Computed values

Q: What does DFT (r2SCAN) give for Ag5AlMg2 (space group Pbam)?
A: The ρλ figure of merit along the worst transport axis is 11.9 ×10⁻¹⁶ Ω m².

Q: What does DFT (r2SCAN) give for Mg5Ru (space group C2/m)?
A: The ρλ figure of merit along the worst transport axis is 19.8 ×10⁻¹⁶ Ω m².

Q: What does DFT (r2SCAN) give for AgAu4Cu5 (space group P4/mmm)?
A: The ρλ figure of merit along the worst transport axis is 9.85 ×10⁻¹⁶ Ω m².

Q: What does DFT (r2SCAN) give for Ca2Rh4ZnGe3 (space group P-4m2)?
A: The ρλ figure of merit along the worst transport axis is 25.5 ×10⁻¹⁶ Ω m².

Q: What does DFT (r2SCAN) give for BaGa3Ir (space group P-1)?
A: The ρλ figure of merit along the worst transport axis is 111 ×10⁻¹⁶ Ω m².

Task: estimate the DFT (r2SCAN) result for Ag2CoSc6 (space group Amm2).
Answer: ρλ figure of merit along the worst transport axis 34.1 ×10⁻¹⁶ Ω m² and charge-current spin polarization Pj -18 %

Task: estimate the DFT (r2SCAN) result for B4CaW (space group P6/mmm).
Answer: ρλ figure of merit along the worst transport axis 41.7 ×10⁻¹⁶ Ω m²

Task: estimate the DFT (r2SCAN) result for BiPt2Y2 (space group P4/mbm).
Answer: ρλ figure of merit along the worst transport axis 22.8 ×10⁻¹⁶ Ω m²

Task: estimate the DFT (r2SCAN) result for O12Po3Rb2Ta (space group R-3m).
Answer: ρλ figure of merit along the worst transport axis 73.9 ×10⁻¹⁶ Ω m²

Q: What does DFT (r2SCAN) give for Ca2In4Sn3 (space group C2/m)?
A: The ρλ figure of merit along the worst transport axis is 21.0 ×10⁻¹⁶ Ω m².

Task: estimate the DFT (r2SCAN) result for Au2In3PdY3 (space group P-62m).
Answer: ρλ figure of merit along the worst transport axis 38.0 ×10⁻¹⁶ Ω m²

Task: estimate the DFT (r2SCAN) result for HgMn4PaS8 (space group R3m).
Answer: ρλ figure of merit along the worst transport axis 194 ×10⁻¹⁶ Ω m² and charge-current spin polarization Pj 100 %

Task: estimate the DFT (r2SCAN) result for AuIrZr2 (space group Amm2).
Answer: ρλ figure of merit along the worst transport axis 19.8 ×10⁻¹⁶ Ω m²

Q: What does DFT (r2SCAN) give for Bi2CrHf6 (space group P-62m)?
A: The ρλ figure of merit along the worst transport axis is 63.3 ×10⁻¹⁶ Ω m² and the charge-current spin polarization Pj is 45 %.

Q: What does DFT (r2SCAN) give for B4PtSc (space group Pbam)?
A: The ρλ figure of merit along the worst transport axis is 22.5 ×10⁻¹⁶ Ω m².

Q: What does DFT (r2SCAN) give for BaPd4Si4 (space group I4/m)?
A: The ρλ figure of merit along the worst transport axis is 87.3 ×10⁻¹⁶ Ω m².

Task: estimate the DFT (r2SCAN) result for Sr4Zn3In (space group I4/mmm).
Answer: ρλ figure of merit along the worst transport axis 21.6 ×10⁻¹⁶ Ω m²

Q: What does r2SCAN+rVV10 give for Y4ScSe7 (space group Cm)?
A: The ρλ figure of merit along the worst transport axis is 391 ×10⁻¹⁶ Ω m².

Q: What does DFT (r2SCAN) give for CaGeRh2Si (space group P4/nmm)?
A: The ρλ figure of merit along the worst transport axis is 47.0 ×10⁻¹⁶ Ω m².

Q: What does DFT (r2SCAN) give for Ca3NPd (space group Pmma)?
A: The ρλ figure of merit along the worst transport axis is 77.5 ×10⁻¹⁶ Ω m² and the charge-current spin polarization Pj is -11 %.

Task: estimate the DFT (r2SCAN) result for Ni2P2Sr (space group I4/mmm).
Answer: ρλ figure of merit along the worst transport axis 26.5 ×10⁻¹⁶ Ω m²

Task: estimate the DFT (r2SCAN) result for Sr2Au6Al3 (space group R-3c).
Answer: ρλ figure of merit along the worst transport axis 28.0 ×10⁻¹⁶ Ω m²

Task: estimate the DFT (r2SCAN) result for Ir2NpP2 (space group P4/nmm).
Answer: ρλ figure of merit along the worst transport axis 59.3 ×10⁻¹⁶ Ω m²

Q: What does DFT (r2SCAN) give for MgCuGa (space group Imma)?
A: The ρλ figure of merit along the worst transport axis is 15.9 ×10⁻¹⁶ Ω m².

Q: What does DFT (r2SCAN) give for Cu7Pd5 (space group C2/m)?
A: The ρλ figure of merit along the worst transport axis is 13.7 ×10⁻¹⁶ Ω m².

Task: estimate the DFT (r2SCAN) result for Ta2Ni3Al (space group P63/mmc).
Answer: ρλ figure of merit along the worst transport axis 13.5 ×10⁻¹⁶ Ω m² and charge-current spin polarization Pj 7 %

Task: estimate the DFT (r2SCAN) result for CuGe4La2Pt3 (space group P-4m2).
Answer: ρλ figure of merit along the worst transport axis 26.8 ×10⁻¹⁶ Ω m²

Q: What does DFT (r2SCAN) give for In3Sc5Y (space group P63/mcm)?
A: The ρλ figure of merit along the worst transport axis is 31.1 ×10⁻¹⁶ Ω m² and the charge-current spin polarization Pj is 39 %.

Q: What does DFT (r2SCAN) give for AgLaPt (space group Pmma)?
A: The ρλ figure of merit along the worst transport axis is 26.9 ×10⁻¹⁶ Ω m².

Task: estimate the DFT (r2SCAN) result for BiCa5Ir2 (space group I4/mcm).
Answer: ρλ figure of merit along the worst transport axis 55.1 ×10⁻¹⁶ Ω m²

Q: What does DFT (r2SCAN) give for AlB4Pu (space group Pbam)?
A: The ρλ figure of merit along the worst transport axis is 501 ×10⁻¹⁶ Ω m².

Task: estimate the DFT (r2SCAN) result for ScRh4Al3 (space group P4/mmm).
Answer: ρλ figure of merit along the worst transport axis 21.3 ×10⁻¹⁶ Ω m²